Simulation summary

## niccolite (nickel monoarsenide), (10-10) biaxial strain, ε = -1.5%
PBEsol results
near-Fermi-level density of states (DOS, window half-width ≈ 0.2 eV): 0.574 states/eV per atom
mean carrier speed at the Fermi energy: 5.374 10⁵ m/s
strain energy: 3.422 meV/atom
average in-plane normal stress (+ tensile, − compressive): -2.720 GPa

## PtZn8 in I4/mmm
HSE06 results
near-Fermi-level density of states (DOS, window half-width ≈ 0.2 eV): 0.217 states/eV per atom

## LaIrCu in Imma, no. 74
MS-B86bl results
near-Fermi-level density of states (DOS, window half-width ≈ 0.2 eV): 0.456 states/eV per atom

## PtPd2 in Cmcm, no. 63, -1.5% [001] uniaxial strain
PBEsol results
near-Fermi-level density of states (DOS, window half-width ≈ 0.2 eV): 1.892 states/eV per atom
strain energy: 0.916 meV/atom
axial stress under uniaxial loading (tensile positive): -1.534 GPa

## Zn2Si in Fm-3m, +2% biaxial strain in the (001) plane
r²SCAN+D4 results
near-Fermi-level density of states (DOS, window half-width ≈ 0.2 eV): 0.192 states/eV per atom
mean carrier speed at the Fermi energy: 10.00 10⁵ m/s
strain energy: 3.811 meV/atom
average in-plane normal stress (+ tensile, − compressive): 1.709 GPa

## LaCu4 in I4/mmm, no. 139
r2SCAN results
near-Fermi-level density of states (DOS, window half-width ≈ 0.2 eV): 0.410 states/eV per atom
direction-averaged ωp: 5.005 eV
unscreened plasma energy in the basal plane: 5.251 eV
ωp ∥ c: 4.473 eV
orientationally averaged ρλ figure of merit: 13.43 10⁻¹⁶ Ω m²
ρλ perpendicular to the c-axis: 12.37 10⁻¹⁶ Ω m²

## Sr2AgAuPd2Si4 in C222, no. 21
PBEsol results
near-Fermi-level density of states (DOS, window half-width ≈ 0.2 eV): 0.426 states/eV per atom
G_VRH: 48.69 GPa
polycrystalline Young's modulus (Hill): 125.8 GPa
VRH Poisson's ratio: 0.292
longitudinal acoustic velocity (polycrystalline average): 4.817 km/s
shear sound speed (polycrystalline): 2.610 km/s

## PdWS2Se2 in P-3m1
vdW-DF3-opt1 results
near-Fermi-level density of states (DOS, window half-width ≈ 0.2 eV): 0.283 states/eV per atom

## PdSb2 in Pnnm, +2.4% uniaxial strain along [010]
SCAN results
near-Fermi-level density of states (DOS, window half-width ≈ 0.2 eV): 0.371 states/eV per atom
strain energy: 6.099 meV/atom
axial stress under uniaxial loading (tensile positive): 3.314 GPa

## Mg2LiAg in Fm-3m, no. 225, at the lattice parameters of Mg2PtAg
BLYP results
near-Fermi-level density of states (DOS, window half-width ≈ 0.2 eV): 0.337 states/eV per atom
mean carrier speed at the Fermi energy: 10.24 10⁵ m/s

## Mo2IrAg2Pt3 in Pmm2, no. 25, -1% [001] uniaxial strain
r²SCAN+rVV10+SOC results
near-Fermi-level density of states (DOS, window half-width ≈ 0.2 eV): 0.866 states/eV per atom

## V6AgNi in Pm-3, no. 200
HSE06 results
near-Fermi-level density of states (DOS, window half-width ≈ 0.2 eV): 0.997 states/eV per atom